Calculated properties

| compound | space group | method | closest W–N contact distance [angstrom] | closest Sr–N contact distance [angstrom] |
|---|---|---|---|---|
| Sr3WN4 | Pbca | r²SCAN | 1.86 | 2.51 |